monoclinic ScYNaKTe4 (No. 10) / HSE06 / calculated band gap 1.70 eV
trigonal HfSn4S4Se6 (No. 156), in the unit cell of Sn4GeS4Se6 / HSE06+D3 / calculated band gap 1.33 eV
orthorhombic FeNbP (No. 62) / LDA / calculated band gap 0.00 eV
trigonal TaZr2C3 (No. 164) / LDA / calculated band gap 0.00 eV
orthorhombic Cs4Au2PBi (No. 38), in the unit cell of Cs4Ag2PBi / DD-RSH-CAM / calculated band gap 1.70 eV
Cs4IrO4 (C2/m) / r2SCAN / calculated band gap 0.86 eV
MoNi8 (I4/mmm), (100) surface, 14.9 Å film / HISS / calculated band gap 0.00 eV
hexagonal Rh2Ta (No. 194) / LDA / calculated band gap 0.00 eV